Calculated properties

crystal  space group  system  functional  result  observed
trigonal ScCdIO6  P-31c  -  HSE06 hybrid DFT  computed min. direct gap 3.95 eV; computed fundamental gap including spin–orbit effects 3.66 eV; computed SOC-corrected minimum direct gap 3.95 eV  -
Ag2MgSiS4  I-4  -  HSE06 hybrid DFT  computed min. direct gap 3.18 eV; computed fundamental gap including spin–orbit effects 2.91 eV  -
orthorhombic GaCd2AgS4  Pmn21  on the r2SCAN structure  HISS  computed min. direct gap 2.72 eV  optical gap = 2.15 eV (orthorhombic, 300 K)
BaAg2Te2Se6  P-1  -  HSE06 hybrid DFT  computed min. direct gap 1.44 eV; computed fundamental gap including spin–orbit effects 1.01 eV; computed SOC-corrected minimum direct gap 1.36 eV  -
O1-NiO2  P-3m1  -  HSE06 hybrid DFT  computed min. direct gap 2.73 eV; computed fundamental gap including spin–orbit effects 2.49 eV  -
rhombohedral SrBeAlB2O6F  R3  -  HSE06 hybrid DFT  computed min. direct gap 5.89 eV  -
trigonal Ca10P6O24Se  P-3  -  HSE06 hybrid DFT  computed min. direct gap 4.97 eV; computed fundamental gap including spin–orbit effects 4.88 eV  -
NaTl2PSe4  I-42m  -  HSE06 hybrid DFT  computed min. direct gap 1.51 eV; computed fundamental gap including spin–orbit effects 1.26 eV; computed SOC-corrected minimum direct gap 1.27 eV  -